orthorhombic ScCuGe (Pnma) / DFT (r2SCAN) / cell volume V (12 atoms) 194.6 Å³ / volume per atom 16.22 Å³
cubic EuTiO3 (Pm-3m) / SevenNet-l3i5 (machine-learned potential) / conventional cell volume (Z = 1) 60.99 Å³
monoclinic ordered In0.5GaAl0.5O3 (Cm) / MACE-MPA-0 (machine-learned potential) / conventional cell volume 228.9 Å³ / number of atoms in the cell 20 / volume per atom 11.44 Å³
monoclinic Li2CdSiTe2Se2 (C2) / DFT (LDA) / cell volume 408.8 Å³ / number of atoms in the cell 16
2H-MoSe2 (P6_3/mmc) / r2SCAN0 / cell volume (Z = 2) 127.7 Å³
monoclinic CsTa(PO4)2 (P2_1/m) / r2SCAN+rVV10 / conventional cell volume (24 atoms) 402.5 Å³
tetragonal CdGaAlTe4 (I-4) / DFT (r2SCAN) / cell volume (14 atoms) 457.2 Å³ / volume per atom 32.66 Å³
rhombohedral Ti2W2C3 (R-3m) / DFT (PBEsol) / conventional cell volume (hexagonal axes, 21 atoms) 236.4 Å³